Simulation summary

At the HSE06 hybrid DFT level, TlLaTiO4 (space group P4/nmm, tetragonal) shows a computed bandgap of 3.56 eV.

At the r2SCAN meta-GGA level, Ba3Pt8Cu (space group R3m, rhombohedral) shows an optical absorption per unit volume of a small spherical particle in water between 400 and 700 nm of 18 μm²/μm³ and an optical absorption per unit volume of a small spherical particle in water between 700 and 1350 nm of 5.5 μm²/μm³.

According to LDA (VWN), Pt5Ga3 (space group Pbam, orthorhombic) (-3% strain applied along the [001] axis) has a near-Fermi-level density of states (DOS, window half-width ≈ 0.4 eV) of 0.287 states/eV per atom.

At the BLYP level, the point defect Va_Si[0] (site 1 of 2) in Sn3Si4Ge7 (space group R3, rhombohedral) (pure-element reservoirs, 28-atom supercell) shows a defect formation enthalpy ΔHf of 2.18 eV.